Simulation summary

With DFT-LDA, we obtain for YAM (Y$_{4}$Al$_{2}$O$_{9}$) (compare: mixture) a computed band gap in LDA of 4.37 eV.